Calculations on tetragonal Cs2Ag2SeTe (P4mm) with PBEsol yield an enthalpy of formation of -0.6 eV atom⁻¹.
Calculations on orthorhombic copper tantalum oxide (CuTa2O6) (Pmmm) with r2SCAN shifted to the HSE06 gap yield a refractive index in the long-wavelength limit of 2.15, a high-frequency relative permittivity of 4.61, a refractive index at a wavelength of 589 nm of 2.21, a long-wavelength Δn of 0.053, a birefringence Δn at 589 nm of 0.059 and an Abbe number Vd of 26.
With MACE-MPA-0 (machine-learned potential), we obtain for tetragonal Ag2HgGeTe4 (I-42m) a C44 of 15.16 GPa, a highest Γ-point phonon frequency of the simulation cell of 178.5 cm^-1, a Poisson's ratio (Voigt–Reuss–Hill average) of 0.353, an aggregate compressional wave velocity VP of 2.801 km/s, a S-wave velocity of the polycrystalline material of 1.336 km/s and a Debye temperature derived from elastic moduli of 138.6 K.
With r2SCAN+U, we obtain for tetragonal CoCrSbO6 (P4_2nm) (evaluated at temperature T = 600 K) a median phonon mean free path for heat conduction of 24 nm, a κ-weighted median phonon speed of 4.0 km/s and a median heat-carrier lifetime of 5.1 ps.
With r2SCAN+rVV10, we obtain for monoclinic potassium zinc bromide (K2ZnBr4) (P2_1) an enthalpy of formation of -1.6 eV atom⁻¹.
Calculations on CuCr3O8 (C2/m) with r2SCAN+U yield a Cu atomic magnetic moment μ(Cu) of -0.12 Bohr magnetons.
Calculations on monoclinic C12H15BN2 (P2_1/m) with r2SCAN+rVV10 yield an average electron effective mass of 2.70 m_e.
Calculations on C15 ZrCr2 (Fd-3m) with LAK (remark: in the listed cell's axes, as a mean over any domains of the calculated I4_122 structure) yield a C11 of 154 GPa, a C12 of 46.1 GPa, a C13 of 46.1 GPa, a C33 of 154 GPa, a C44 of 56.0 GPa and a C66 of 56.0 GPa.
Calculations on orthorhombic Ti2VSi2Ge (Cmmm) with r2SCAN yield a lowest optical phonon frequency at Γ (imaginary shown as negative) of 61.54 cm^-1.
Calculations on hexagonal Zr3Ni2PtAl3 intermetallic (P-62m) with r2SCAN yield a zirconium 4d occupation number per atom of 3.1, a normalized first moment of the occupied Zr 4d projected density of states about EF of -2.08 eV, a nickel 3d occupation number per atom of 8.8, a normalized first moment of the occupied Ni 3d projected density of states about EF of -2.14 eV, a platinum 5d occupation number per atom of 8.9 and a normalized first moment of the occupied Pt 5d projected density of states about EF of -4.45 eV.
Calculations on dilute-limit Rh incorporation in tetragonal Ti6C2O (P4_2/mnm) with r2SCAN (remark: it replaces Ti; with a chemical potential of -0.11 eV for the replaced atom) yield a heat of solution with respect to the pure elemental solute of 1.13 eV.
With r2SCAN, we obtain for orthorhombic YNi2In3 intermetallic (Cmcm) a computed band gap of 0.0 eV.
Calculations on orthorhombic lanthanum niobium oxide (LaNb3O8) (Pmma) with r2SCAN yield a smallest unscreened plasma frequency for any polarisation direction of 0.62 eV, an intraband plasma frequency maximised over crystal directions of 3.53 eV, a ħω_p,a of 0.62 eV, an unscreened plasma frequency along b of 3.53 eV, a ħω_p,c of 0.67 eV and a root-mean-square Fermi speed ⟨v_F²⟩^(1/2) of 3.31 10⁵ m/s.
Calculations on electrons in the conduction band of defect chalcopyrite CdGa2Se4 (I-4) with r2SCAN + spin-orbit coupling yield a Seebeck coefficient at room temperature and a carrier concentration of 1e+18 cm⁻³ of -271 uV/K, a Seebeck coefficient at room temperature and a carrier concentration of 1e+19 cm⁻³ of -105 uV/K and a Seebeck coefficient at room temperature and a carrier concentration of 1e+20 cm⁻³ of -28 uV/K.
With r2SCAN + spin-orbit coupling, we obtain for Ag2CdSnS4 (Pm) (remark: The undoped crystal's own electrons and holes change the coefficient by 10 μV/K or more up to 10²⁰ per cm³ at 300 K, up to 10²⁰ at 600 K and up to 10²⁰ at 900 K, and the second set's often at heavier doping and lower temperature too. Those values, of which some even have their sign reversed, hang on the gap, and on giving electrons and holes the same relaxation time. r2SCAN can close a real gap. HSE06 gives these bands a gap of 0.41 eV) an intrinsic σ/τ at room temperature of 1.2 ×10¹⁸ per Ω m s, an intrinsic σ/τ at 600 K of 2.8 ×10¹⁸ per Ω m s and an intrinsic σ/τ at 900 K of 4.8 ×10¹⁸ per Ω m s.
With r2SCAN+U, we obtain for monoclinic NH5FeP3O10 (C2/c) (remark: has imaginary modes; without LO-TO splitting) a highest optical phonon frequency at Γ of 3514 cm^-1.
Calculations on orthorhombic Na2RaSn intermetallic (Pmmn) with r2SCAN yield a main component Vzz of the EFG tensor at Sn of 5.88 ×10²¹ V/m² and a ηQ(Sn) of 0.09.
Calculations on orthorhombic indium tin arsenide (In2SnAs3) (Imm2) with r2SCAN+rVV10 yield a plasma energy ħω_p of 3.61 eV, a Fermi velocity vF (rms) of 8.46 ×10⁵ m/s, a ρ0λ product of 34.1 ×10⁻¹⁶ Ω m², a minimum plasma frequency of 1.34 eV, a highest plasma frequency ωp in any direction of 5.84 eV and a best-axis ρλ of 14.2 ×10⁻¹⁶ Ω m².
Calculations on monoclinic Ga2S2Te (Cc) (+3% strain applied along the [100] axis) with PET-MAD-S 1.6 (machine-learned potential) yield a lowest optical phonon frequency at Γ (imaginary shown as negative) of 54.96 cm^-1.
With r2SCAN+DMFT at 600 K with no U on the anions, paramagnetic, from the conductivity under 0.5 eV, we obtain for cubic strontium titanium tantalum oxide (Sr4Ti3TaO12) (Im-3m) (double counting: following, bands: r2scan, kelvin: 600, wavelength: 5000) an effective plasma frequency ωp from the DMFT optical spectral weight below 0.5 eV of 2.41 eV.
With PBEsol, we obtain for YbI2 (Pnma) (on the lattice of EuI2) a mean distance between the ytterbium site and the 7 closest atoms of 3.241 angstrom.
Calculations on an indium(101)/Zr5Ge3(10-10) junction with r2SCAN+rVV10 yield a work of separation of 2.59 J/m², a d_min (film–substrate) of 2.73 angstrom and a contact potential difference of 0.379 eV.
Calculations on the (0 2 1) face of B33 TiNi (top layer Ni, then Ti) with r2SCAN yield a mean in-plane tensile surface stress of 1.4 N/m.
With r2SCAN+rVV10, we obtain for amorphous Si25Sb7Te68 (remark: a learned potential made the glass) a mass density ρm of 4.72 g/cc.